Computed values

At the LDA level, GaAl3Sb4 in I-42m shows a unit-cell volume of 451.6 Å³ and a number of formula units Z of 2. According to r2SCAN, CsRbCaF4 in I4mm has a volume of the conventional unit cell of 287.3 Å³ and a number of atoms in the cell of 14. At the PBE+D3(BJ) level, HfVPtSe6 in P3m1 shows a cell volume (9 atoms) of 192.5 Å³ and a volume per atom of 21.39 Å³. At the PBEsol level, ZrCoSi in P4/nmm shows a unit cell volume (6 atoms) of 87.77 Å³.